First-principles data

HSE06 predicts that the sodium lithium beryllium antimonide NaLiBe2Sb2 in P4mm, tetragonal has a ΔH_mix relative to NaBeSb (P4/nmm) and LiBeSb (P4/nmm) of 16.71 meV atom⁻¹.